Simulation summary

PbTcO4Br (C2/m) was studied in r²SCAN+rVV10, where its distance to the next valence band equals 0.26 eV.

ordered Ba0.5Sr0.5F2 (I41/amd) was studied in r2SCAN meta-GGA, where its distance to the next valence band equals 0.00 eV.

C12H8IN3 (P-1) was studied in r²SCAN+rVV10, where its distance to the next valence band equals 0.06 eV.

Within r2SCAN meta-GGA, KGa(SeO4)2 (C2/m) is found to have a distance to the next valence band of 0.11 eV.

Within r2SCAN meta-GGA, Sr2Ti7O16 (R-3) is found to have a distance to the next valence band of 0.00 eV.

Within r2SCAN meta-GGA, BaTiS3 (Pnma) is found to have a distance to the next valence band of 0.00 eV.

In2SnTeO8 (Cmmm) was studied in r2SCAN meta-GGA, where its distance to the next valence band equals 0.39 eV.

K2Tl3InBr6 (C2/m) was studied in r²SCAN+rVV10, where its distance to the next valence band equals 1.05 eV.